crystal & space group & functional & spectral width of the transparent region above the lowest plasmon frequency [eV] & hyperbolic bandwidth [eV] & CIE 1976 a,b chroma & CIE L* & redness (a*) & CIELAB yellow-blue coordinate b* \\
\hline
MgBC & P-6m2, hexagonal & r2SCAN meta-GGA & 0.00 & 0.00 & 22 & 97 & -8 & 21 \\